Formula, Space group, Case, Theory, Remark, Result
Ba3P2Se4O4, P-1, -, r²SCAN + SOC, -, largest principal value of the undoped σ/τ tensor at 900 K 0.00022 ×10¹⁸ per Ω m s; undoped σ/τ along the second-best conducting axis at 900 K 7.2e-05 ×10¹⁸ per Ω m s; intrinsic conductivity per relaxation time σ/τ at 900 K along the least conductive axis 4.7e-05 ×10¹⁸ per Ω m s
ordered Fe3Sn0.5Si0.5, P4/mmm, FM spin arrangement, r²SCAN-L, -, computed energy band gap 0.00 eV
RuCs4O5, C2, -, r2SCAN, -, zz component of the Ru electric-field-gradient tensor in its principal axis system -25.8 ×10²¹ V/m²; (Vxx − Vyy)/Vzz at the Ru site 0.13; absolute value of the nuclear quadrupole coupling constant of ruthenium 287 MHz; highest nuclear quadrupole resonance frequency of ruthenium 85.7 MHz
(010)-oriented CdSmCsSe3 surface, Cmcm, -, r²SCAN+rVV10, -, surface energy σ 0.31 J/m²
MgAu4Ca5, P4/mmm, -, PBEsol+SOC, -, DOS within ~0.2 eV of EF 0.554 states/eV per atom
beta-magnesium molybdate, -, "fluorine atom occupying an oxygen lattice site, crystallographic position 8j, x/a = 0.14, y/b = 0.36, z/c = 0.61", r²SCAN with HSE06 band edges, further charges may be stable, (+/0) CTL above the VBM 3.51 eV; (+/0) CTL below the CBM 1.68 eV
C5H4AgN5O4, P21/c, -, r²SCAN+rVV10, -, minimum O–H interatomic distance 1.03 angstrom; minimum C–H interatomic distance 1.08 angstrom; minimum O–N interatomic distance 1.24 angstrom; minimum C–O interatomic distance 1.31 angstrom; minimum C–N interatomic distance 1.32 angstrom; minimum Ag–N interatomic distance 2.17 angstrom
wurtz-stannite FeCu2SiS4, -, -, HSE06, -, computed minimum vertical gap between the valence and conduction bands 2.61 eV